With DFT (r2SCAN), we obtain for the 151Eu Mössbauer spectrum of Cs2EuP4O12 (I-4, no. 82) a δ_IS (Eu, rel. to EuF3) of -15.7 mm/s, an eQV_zz(Eu) of -7.00 mm/s, an EFG V_zz (Eu) of -5.57 ×10²¹ V/m² and an electric field gradient asymmetry η at the europium nucleus of 0.00.